DFT results

| Formula | Symmetry | Theory | Result |
|---|---|---|---|
| Pt8CuGa2 | C2/m, no. 12 | DFT-r2SCAN | electronic density of states N(EF) with SO coupling 0.74 per eV per atom |
| Ti4AuC2Sb | P-6m2, no. 187 | DFT-r2SCAN | electronic density of states N(EF) with SO coupling 0.49 per eV per atom |
| Ni2HfSn | P63/mmc, no. 194 | DFT-r2SCAN | electronic density of states N(EF) with SO coupling 0.70 per eV per atom |
| Ac2PuN4 | I4/mmm, no. 139 | DFT-r2SCAN | electronic density of states N(EF) with SO coupling 0.44 per eV per atom |
| Ni6PtB3 | P21/m, no. 11 | DFT-r2SCAN | electronic density of states N(EF) with SO coupling 0.49 per eV per atom; cohesive energy with SOC 5.30 eV atom⁻¹ |
| HfFeGa5 | P4/mmm, no. 123 | DFT-r2SCAN | electronic density of states N(EF) with SO coupling 0.36 per eV per atom |
| Sr2GaGeTe5 | Cmc21, no. 36 | r²SCAN+rVV10 | electronic density of states N(EF) with SO coupling 0.32 per eV per atom |
| UCrC2 | Pnma, no. 62 | DFT-r2SCAN | electronic density of states N(EF) with SO coupling 0.60 per eV per atom |
| RuAu5Zn6 | Cmmm, no. 65 | DFT-r2SCAN | electronic density of states N(EF) with SO coupling 0.34 per eV per atom |
| BaPd3Au9 | C2/m, no. 12 | DFT-r2SCAN | electronic density of states N(EF) with SO coupling 0.34 per eV per atom |
| Ba2Ga2Sn3 | C2/m, no. 12 | DFT-r2SCAN | electronic density of states N(EF) with SO coupling 0.34 per eV per atom |
| Y3IrAu2Zn3 | P-62m | DFT-r2SCAN | electronic density of states N(EF) with SO coupling 0.75 per eV per atom |
| CuAu2Ga2 | Cmc21, no. 36 | DFT-r2SCAN | electronic density of states N(EF) with SO coupling 0.24 per eV per atom |
| AgAu2GeS4 | I222 | r²SCAN+rVV10 | electronic density of states N(EF) with SO coupling 0.63 per eV per atom |
| Ba2BiAs2 | Immm, no. 71 | r²SCAN+rVV10 | electronic density of states N(EF) with SO coupling 0.38 per eV per atom |
| La12SnSi5 | Immm, no. 71 | DFT-r2SCAN | electronic density of states N(EF) with SO coupling 0.71 per eV per atom |